DFT results

## wurtzite AlN (P63mc), Mg on Al's site next to Si on Al's site
HSE06 results
trap level E$_{t}$ − E$_{v}$ (1+/0): 0.22 eV
trap depth E$_{c}$ − E$_{t}$ (1+/0): 5.37 eV

## Hf3GeO8 (P-43m), interstitial Hf
HSE06 results
trap level E$_{t}$ − E$_{v}$ (2−/3−): 5.90 eV
trap depth E$_{c}$ − E$_{t}$ (2−/3−): 0.21 eV

## α-quartz SiO$_{2}$ (P3$_{2}$21), Zr-on-Si substitution next to a Zr-on-Si substitution
r2SCAN results
trap level E$_{t}$ − E$_{v}$ (1+/0): 0.00 eV
trap level E$_{t}$ − E$_{v}$ (0/1−): 6.02 eV

## 1T-HfSe2 (P-3m1), interstitial Li
r2SCAN+rVV10 with HSE06 band edges results
trap level E$_{t}$ − E$_{v}$ (1+/0): 1.14 eV
trap depth E$_{c}$ − E$_{t}$ (1+/0): 0.01 eV

## Sb$_{2}$S$_{3}$ (C2/m), P-on-S substitution, site 4i at 0.15 0 0.17
HSE06 results
trap level E$_{t}$ − E$_{v}$ (1+/1−): 0.51 eV
trap depth E$_{c}$ − E$_{t}$ (1+/1−): 1.26 eV

## BeZnSi2P4 (I-4), Si on Be's site
r2SCAN with HSE06 band edges results
remark: further charges may be stable
trap level E$_{t}$ − E$_{v}$ (2+/1+): 1.40 eV
trap depth E$_{c}$ − E$_{t}$ (2+/1+): 0.57 eV

## InAl3Sb4 (P-43m), Co on In's site
r2SCAN+rVV10 with HSE06 band edges results
trap level E$_{t}$ − E$_{v}$ (0/1−): 0.08 eV
trap depth E$_{c}$ − E$_{t}$ (0/1−): 1.42 eV
trap level E$_{t}$ − E$_{v}$ (1−/2−): 1.41 eV
trap depth E$_{c}$ − E$_{t}$ (1−/2−): 0.09 eV

## CaSc2O4 (Fd-3m), Co on Sc's site
HSE06 results
trap level E$_{t}$ − E$_{v}$ (1−/2−): 5.30 eV
trap depth E$_{c}$ − E$_{t}$ (1−/2−): 0.27 eV

## NaPr(SeO4)2 (P-1), Cl on O's site, site 2i at 0.27 0.8 0.98
r2SCAN with HSE06 band edges results
remark: further charges may be stable; 4f levels left out
trap level E$_{t}$ − E$_{v}$ (0/1−): 2.96 eV
trap depth E$_{c}$ − E$_{t}$ (0/1−): 2.82 eV

## Ga$_{2}$CaSe$_{4}$ (I422), Mg-on-Ga substitution
r2SCAN+rVV10 with HSE06 band edges results
remark: further charges may be stable
trap level E$_{t}$ − E$_{v}$ (0/1−): 0.49 eV
trap depth E$_{c}$ − E$_{t}$ (0/1−): 2.13 eV

## m-HfO$_{2}$, S-on-O substitution next to a Lu-on-Hf substitution
PBE0 results
remark: the host may rearrange around Lu_Hf–S_O(+5); Lu_Hf–S_O(+5) may not be converged; a level of Lu_Hf–S_O may be missing
trap level E$_{t}$ − E$_{v}$ (5+/3+): 1.67 eV

## a-Ti$_{33.33}$O$_{66.67}$ (at.%), Al interstitial defect, mean over sites
HSE06 results
remark: this method failed its lab check; a learned potential made the glass; the carrier often lies away from the defect
trap level E$_{t}$ − E$_{v}$ (3+/2+): 3.36 eV
trap depth E$_{c}$ − E$_{t}$ (3+/2+): 0.88 eV
trap level E$_{t}$ − E$_{v}$ (2+/1+): 3.54 eV
trap depth E$_{c}$ − E$_{t}$ (2+/1+): 0.70 eV

## NbS$_{3}$ (P2$_{1}$/c), H interstitial defect
HSE06 results
trap level E$_{t}$ − E$_{v}$ (0/1−): 0.71 eV
trap depth E$_{c}$ − E$_{t}$ (0/1−): 0.39 eV

## wurtzite GaN (P63mc), Cd on Ga's site next to Zn on Ga's site
HSE06 results
trap level E$_{t}$ − E$_{v}$ (0/1−): 0.36 eV
trap depth E$_{c}$ − E$_{t}$ (0/1−): 2.84 eV
trap level E$_{t}$ − E$_{v}$ (1−/2−): 1.25 eV
trap depth E$_{c}$ − E$_{t}$ (1−/2−): 1.95 eV

## ScCuSrSe$_{2}$S (Cmcm), F-on-Se substitution
HSE06 results
trap level E$_{t}$ − E$_{v}$ (1+/0): 1.59 eV
trap depth E$_{c}$ − E$_{t}$ (1+/0): 0.03 eV

## zincblende SiGe, P-on-Si substitution next to a P-on-Ge substitution, an ordered alloy
r2SCAN results
remark: P_Ge–P_Si can rearrange into a lower defect
trap level E$_{t}$ − E$_{v}$ (1+/0): 0.35 eV

## β-Ga$_{2}$O$_{3}$, Mg-on-Ga substitution next to a Cl-on-O substitution
r2SCAN results
trap level E$_{t}$ − E$_{v}$ (1+/0): -0.08 eV

## Al$_{2}$TeSe$_{2}$ (I4$_{1}$md), Se self-interstitial
HSE06 results
trap level E$_{t}$ − E$_{v}$ (1−/2−): 2.50 eV
trap depth E$_{c}$ − E$_{t}$ (1−/2−): 0.79 eV

## NiCa$_{4}$O$_{6}$ (R-3c), Ca-on-Ni antisite
r2SCAN with HSE06 band edges results
remark: further charges may be stable
trap level E$_{t}$ − E$_{v}$ (1−/2−): 1.25 eV
trap depth E$_{c}$ − E$_{t}$ (1−/2−): 1.79 eV

## Cu2InGaS4 (I-4), Cu vacancy, site 2a at 0 0 0
r2SCAN with HSE06 band edges results
trap level E$_{t}$ − E$_{v}$ (0/1−): 0.08 eV
trap depth E$_{c}$ − E$_{t}$ (0/1−): 1.59 eV

## Ba$_{3}$As$_{2}$O$_{8}$ (R-3m), La-on-Ba substitution, site 3a at 0 0 0
r2SCAN with HSE06 band edges results
trap level E$_{t}$ − E$_{v}$ (1+/1−): 4.41 eV
trap depth E$_{c}$ − E$_{t}$ (1+/1−): 1.87 eV

## wittichenite (Cu$_{3}$BiS$_{3}$), S self-interstitial
HSE06 results
remark: further charges may be stable
trap level E$_{t}$ − E$_{v}$ (0/2−): 1.34 eV
trap depth E$_{c}$ − E$_{t}$ (0/2−): 0.37 eV

## epsilon-GaSe, I-on-Se substitution, site 2g at 0 0 0.35
HSE06 results
trap level E$_{t}$ − E$_{v}$ (1+/0): 1.39 eV
trap depth E$_{c}$ − E$_{t}$ (1+/0): 0.45 eV
trap level E$_{t}$ − E$_{v}$ (0/1−): 1.45 eV
trap depth E$_{c}$ − E$_{t}$ (0/1−): 0.39 eV

## Al$_{2}$K$_{3}$As$_{3}$ (P2$_{1}$/m), Al self-interstitial
r2SCAN+rVV10 with HSE06 band edges results
trap level E$_{t}$ − E$_{v}$ (0/1−): 1.59 eV